When Co8Zr3Sc (R3m) is calculated with r²SCAN, the d ln M/d ln V is 1.76 and the incompressibility K is 159 GPa.

We ran HSEsol on Sn3CaO7 (Cc) and found that its volume per atom is 12 Å^3/atom.

We ran r2SCAN+rVV10 on cubic antiperovskite SnSr3O and found that its Raman efficiency of the strongest peak is 0 ×10⁻⁹ per cm per sr and its Raman efficiency summed over all modes is 0 ×10⁻⁹ per cm per sr.

We ran DD-RSH-CAM on antimony substituting for magnesium in Mg2TeO5 (C2/c) (sublattice concentration 1/12) and found that its theoretical HOMO-LUMO gap is 3.135 eV, its net spin magnetization integrated over the cell is 1 μB and its highest spin magnetic moment among all atomic sites is 0.229 μB.

When N on Te's site in Zn2TeSe (I-42d) (in the growth that favours it most) is calculated with r2SCAN+rVV10 with HSE06 band edges, the energy of formation for net charge 0 with the electron chemical potential at the VBM is 2.74 eV and the energy of formation for net charge -1 with the electron chemical potential at the VBM is 2.80 eV.

When SnGa4In4 (I4/mmm) is calculated with r²SCAN, the Vzz at the In nucleus is 4.54 ×10²¹ V/m², the asymmetry parameter η of the In EFG tensor is 0.07, the absolute value of eQV_zz/h at the indium nucleus is 84.7 MHz, the highest-frequency In NQR line is 14.1 MHz, the Vzz at the Ga nucleus is 3.69 ×10²¹ V/m² and the asymmetry parameter η of the Ga EFG tensor is 0.09.

When KTiS2 (R-3m) is calculated with r²SCAN, the B/G is 1.53, the longitudinal wave velocity is 6.07 km s⁻¹, the shear sound velocity is 3.59 km s⁻¹, the average sound velocity is 3.98 km s⁻¹, the Debye characteristic temperature is 429 K and the minimum lattice contribution to the thermal conductivity is 0.97 W/m-K.

When CuSmSi (P63/mmc) is calculated with r²SCAN, the optical dielectric constant (real part, 633 nm) is -4.2 and the imaginary permittivity ε″ at 633 nm is 10.